DFT results

PBEsol run on Sn5Ge3 in Cm finished: unit cell volume = 480.7 Å³, number of formula units Z = 2
r2SCAN+D4 run on AlAu2BSe4 in I-4 finished: cell volume V (16 atoms) = 340.4 Å³